Simulation summary

B1 C1 Hf2 in I4₁/amd by TM → unit cell volume (16 atoms) 207.5 Å³
Pt1 S8 Sn3 in R3̄m by r2SCAN+rVV10 → volume of the unit cell (hexagonal axes) 809.3 Å³, number of atoms in the cell 36, volume per atom 22.48 Å³
La2 O3 in R3̄ by r2SCAN → unit cell volume (hexagonal axes) 566.5 Å³, number of atoms in the cell 30
Cu1 Ru4 Zr5 in P4/mmm by r2SCAN → unit cell volume 173.2 Å³, number of formula units Z 1